According to HSE, KC3O5N4H [P21/c] has a calculated electronic band gap of 2.56 eV.
According to r²SCAN, Zn2GeAs4 [Pnma] (remark: without LO-TO splitting) has a top zone-centre optical mode of 287 cm^-1.
At the HSE level, As substituting for Nb in Nb3Te [Pm-3n] (4.17% As) shows a DOS near EF (about ±0.4 eV) of 0.413 states/eV per atom.
At the r2SCAN+rVV10 level, the palladium ditelluride (001) surface [Cmce] (terminated by Te over Pd) shows a work of cleavage of 34.0 meV/Å² and a mean in-plane tensile surface stress of 0.6 N/m.